Calculated properties

MgLaNO (space group Pmc21) / DFT-HSE06 / unit cell volume (Z = 2) 131.0 Å³
Ca2RuO4 (calcium ruthenium oxide) (space group P21/c) / DFT-r2SCAN / unit cell volume (Z = 2) 175.7 Å³
NaLiCuOF2 (space group P21/m) / DFT-r2SCAN / unit cell volume (12 atoms) 126.2 Å³
Ta3WMo2 (space group P4/mmm) / HISS+SOC / unit cell volume (6 atoms) 99.32 Å³ / volume per atom 16.55 Å³